| Compound | Space group | Case | Method | Remark | Result | observed |
|---|---|---|---|---|---|---|
| orthorhombic Ag₅Mg₆Tl | Cmmm | - | Ziman's formula (on r2SCAN's electron-phonon coupling, with PBEsol's spin-orbit correction) | - | phonon-limited TCR at room temperature (r2SCAN, including any SOC correction) 0.351 % per K | - |
| hexagonal CGaHf₂ | P6₃/mmc | - | r²SCAN | - | ρ(300 K) 19.0 uOhm cm | - |
| monoclinic ordered TaSe₀.₇₅S₁.₂₅ | Cm | Cm chemical order, 50% hetero-pairs | rVV10 | - | calculated energy gap 0.00 eV | - |
| monoclinic As₃W₂ | C2/m | (001)-oriented surface, terminated by WAs over As | r²SCAN | - | WF 4.53 eV | - |
| hexagonal La₂O₃ | P-3m1 | vacancy–Si defect pair (V_La–Si_La) | HSE | the host may rearrange around Si_La–v_La(+1); Si_La–v_La can rearrange into a lower defect; the host may rearrange around v_La(0) | complex binding energy for Si_La• + V_La× -> (Si_La-V_La)• (energy cost of separating the pair) 0.65 eV | - |
| stannite CdCu₂SiTe₄ | - | - | HSE | - | calculated direct gap E_g^dir 1.32 eV; crystallographic density D_x 5.72 g/cc; energy relative to competing phases -12 meV atom⁻¹ | density = 5.86 g/cm³ (stannite, 300 K, X-ray) |
| rhombohedral As(0001) on orthorhombic CuSe₂(010) | - | - | r2SCAN+rVV10 | - | work of interfacial separation 0.36 J/m^2; smallest cross-interface atomic separation 3.13 Å; ΔΦ (film relative to the substrate) -0.68 eV | - |
| Mg2SnGeP4 | I-4 | Mg vacancy, site 2a at 0 0 0 | r2SCAN with HSE06 band edges | - | no-phonon line energy for electron trapping by the defect in charge state -1 1.28 eV; lattice relaxation energy for electron capture by the -1 charge state 0.27 eV; mean energy of the phonons coupled to electron capture by a center of charge -1 25 meV; lower-bound estimate of the Huang–Rhys parameter S for electron trapping in charge state -1 11.1; configuration-coordinate crossing-point barrier for electron capture by the -1 charge state 0.93 eV; E_em (radiative e⁻ capture, initial charge -1) 1.01 eV | - |
| γ-In₂Se₃ | P6₁ | - | r2SCAN+rVV10 and r2SCAN | - | stiffness coefficient c11 48.6 GPa; stiffness coefficient c12 23.1 GPa; stiffness coefficient c13 16.8 GPa; stiffness coefficient c33 41.4 GPa; stiffness coefficient c44 14.4 GPa | - |
| rhombohedral MnNiO₆Ti₂ | R3 | - | HSE | - | optical dielectric constant 5.13; real part of the refractive index 2.27; optical anisotropy Δn 0.162; R (below E_g) 0.150; electronic contribution to the polarizability 14.5 Å³ per formula unit | - |
| orthorhombic GeSe₄Y₅ | Immm | - | r²SCAN | - | wavelength of the reflectance dip 650 nm; reflectance R(λ_dip) 22 % | - |
| rutile SnO2 | P42/mnm | Ga on Sn's site next to Nb on Sn's site | PBE0 | - | (1+/0) charge transition level above the VBM 0.73 eV | - |
| trigonal Hf₂MgP₃ | P-3m1 | - | r²SCAN | - | ħω_p (intraband, unscreened) 4.05 eV; lowest unscreened intraband plasma energy over electric-field directions 2.44 eV; position of the lowest plasmon resonance 18.86 eV; solar absorptivity of the opaque material 56 %; visible light transmittance of a 10 nm film 40 %; width of the hyperbolic region 0.06 eV | - |
| AcRuOsSi2 | I-4m2 | - | r²SCAN | - | electric field gradient V_zz at Si 3.28 ×10²¹ V/m²; η of the EFG at Si 0.30 | - |
| monoclinic As₂AuO₇Sc | C2 | - | r²SCAN | - | stiffness coefficient c11 152 GPa; stiffness coefficient c12 44.4 GPa; stiffness coefficient c13 79.3 GPa; stiffness coefficient c22 130 GPa; stiffness coefficient c23 84.8 GPa; stiffness coefficient c33 153 GPa | - |
| trigonal Ba₂Sb₂Sr | P-3m1 | - | r2SCAN+rVV10 shifted to the HSE06 gap | - | calculated onset–gap separation (E_onset − E_gap) 0.45 eV; energy at which direct absorption first reaches 10 per micrometre 1.55 eV; direct optical absorption coefficient α at λ = 589 nm 15 per μm; theoretical maximum power conversion efficiency of a 0.5 μm thick solar cell from direct absorption 16.7 % | - |
| monoclinic K₂Np₂S₆Ti | C2/m | - | r2SCAN+rVV10 | - | magnitude of m_s(Np) with SOC 3.21 μ_B; magnitude of m_s(Ti) with SOC 0.67 μ_B; total spin magnetic moment with spin-orbit coupling 7.73 μB per formula unit | - |
| clinopyroxene CaFeGe₂O₆ | - | - | r2SCAN+U | - | electric field gradient V_zz at Ca -2.68 ×10²¹ V/m²; η of the EFG at Ca 0.93; magnitude of the Ca quadrupole coupling constant 2.65 MHz; highest nuclear quadrupole resonance frequency of calcium 0.514 MHz; electric field gradient V_zz at Fe 19.9 ×10²¹ V/m²; η of the EFG at Fe 0.16 | - |
| rhombohedral CrMo₂O₆V | R3 | at a pressure of 8 GPa | HSE | - | atomic volume 9.3 A^3/atom | - |
| rutile O₂Rh | - | - | HSE | - | calculated energy gap 0.00 eV | - |
| trigonal GaGeO₃ | P-31m | - | r2SCAN + spin-orbit coupling | - | r2SCAN band gap with spin-orbit coupling 3.00 eV | - |
| orthorhombic Ba₂BiGaSb | Pmmn | - | r2SCAN+rVV10 | - | band center ε_5p − E_F of occupied Sb states -1.95 eV | - |
| tetragonal Mg₄Pd₅Sc | P4/mmm | - | r²SCAN | - | bulk modulus 106 GPa | - |
| trigonal Al₃S₁₄Y₆ | P3 | - | r²SCAN | - | atomic volume 21.2 A^3/atom | - |
| Rb3Au3Sb2 | R-3m | (01-15) surface, ending in half a plane of Au over Sb | r2SCAN+rVV10 | - | Δz of surface Au (positive away from the slab center) -0.58 Å | - |
| tetragonal GdMg | P4/mmm | - | r²SCAN | - | orbital-resolved DOS at E_F for Gd 5d (eV⁻¹ per Gd atom) 1.13; orbital-resolved DOS at E_F for Gd 4f (eV⁻¹ per Gd atom) 0.021 | - |
| tetragonal BaSe₃ | P-42₁m | - | r2SCAN+rVV10 | - | Δa/a (%) per 1% ΔV/V 0.29; per cent change in c-axis length for a unit-cell volume change of 1 per cent 0.42 | - |
| rhombohedral Li₈O₆Pb | R-3 | Li self-interstitial, at the chemical potential limit most favorable to the defect | r2SCAN with HSE06 band edges | further charges may be stable | ΔE_f(q = +1) with the Fermi energy at the VBM -1.25 eV; ΔE_f(q = -1) with the Fermi energy at the VBM 6.29 eV | - |
| SrPb4Se4S | Immm | -2% biaxial strain in the (100) plane | HSE | - | calculated minimum vertical band gap 1.203 eV; E_strain 7.601 meV atom⁻¹; half-trace of the in-plane stress tensor (compression negative) -2.103 GPa | - |
| triclinic Cl₈Cu₂RbTh | P-1 | - | r2SCAN+rVV10 | - | m_e* at 12° from [101] 8.8 mₑ; m_e* at 26° from [10−1] 37 mₑ | - |
| NiCuSb2 | P-3m1 | +1% biaxial strain in the (11-20) plane | r²SCAN | - | lowest optical phonon frequency at Γ (imaginary shown as negative) 106.4 cm-1 | - |
| trigonal C₅Si₂TiW₂ | P3m1 | - | PET-OMat-S (machine-learned potential) | - | lowest optical phonon frequency at Γ (imaginary shown as negative) 42.45 cm-1 | - |